With PBEsol, we obtain for SrNiAlGe2 [I4mm] a second-order elastic constant C33 of 139.0 GPa, a second-order elastic constant C44 of 46.50 GPa, a directionally averaged bare plasma frequency of 4.532 eV, an ωp (basal plane) of 4.356 eV, a ħω_p,c of 4.865 eV and a directionally averaged resistivity–mean free path product of 17.38 10⁻¹⁶ Ω m².